First-principles data

When HfNb3Cr8 (space group P3m1) is calculated with r²SCAN, the average volume per atom is 14.0 Å³ per atom.
When rhombohedral Sc8CP3Se3 (space group R-3m, rhombohedral) is calculated with r²SCAN, the unscreened Drude plasma energy is 2.98 eV, the minimum unscreened plasma energy over polarizations is 2.27 eV, the lowest plasmon excitation energy is 17.76 eV, the α_s (opaque sample) is 62 %, the T_lum (film thickness 10 nm) is 57 % and the width of the hyperbolic region is 0.00 eV.
We ran r2SCAN+rVV10 on F-43m AlAs(110) on I-42d CuGaSe2(110) and found that its reversible work per unit area to separate the interface into two free surfaces is 1.52 J/m^2, its minimum atom–atom separation across the interface is 2.34 Å and its interface dipole energy is -0.05 eV.
When Gd2O3 (space group Ia-3) is calculated with r2SCAN+rVV10, the length of lattice vector a is 10.768 Å. In the lab, it shows a = 10.813 Å.
We ran HSE06 on the (10-2) surface plane of monoclinic BaBi2B4O10 (space group P21/c, monoclinic) (top layer O, then B, from the bulk band edges) and found that its E_vac − E_CBM is 1.57 eV.
When TiTaB4 (space group Immm) is calculated with r²SCAN, the shear modulus G is 252 GPa and the elastic modulus is 586 GPa.
When hexagonal Ti3Rh2In3 (space group P-62m, hexagonal) is calculated with r²SCAN (remark: metallic, and in good metals electrons carry most of the heat), the electronic thermal conductivity κ_e at room temperature estimated using the Wiedemann-Franz law is 13 W/m-K, the bulk-to-shear modulus ratio is 2.16, the longitudinal sound velocity v_L is 5.18 km/s, the transverse sound velocity is 2.77 km/s, the Debye sound velocity v_D is 3.09 km/s, the Debye temperature θ_D is 354 K and the minimum phonon thermal conductivity is 0.88 W/m-K.
When tetragonal In12GaSn3 (space group P4/mmm, tetragonal) is calculated with r²SCAN, the average atomic basin volume of indium from Bader analysis is 25.7 Å3, the average atomic basin volume of gallium from Bader analysis is 23.0 Å3 and the average atomic basin volume of tin from Bader analysis is 28.8 Å3.